{"formula": "Si: silicon with 2 Pt and 2 H added, structure 35f21c", "xc": "r2SCAN meta-GGA", "energy relative to the starting structure [eV]": -0.28}
{"formula": "HfO2: polar orthorhombic HfO2 with 1 Al added, and 1 Hf and 2 O removed, in charge state +1, structure 626bc5", "xc": "PBEsol", "energy relative to the starting structure [eV]": -0.13}
{"formula": "SiO2: α-quartz with 1 C and 2 H added, in charge state +2, structure 6273f7", "xc": "PBEsol", "energy relative to the starting structure [eV]": -2.76}
{"formula": "MgO: MgO with 4 H added and 1 Mg removed, in charge state +2, structure 194c62", "xc": "r2SCAN meta-GGA", "energy relative to the starting structure [eV]": -2.11}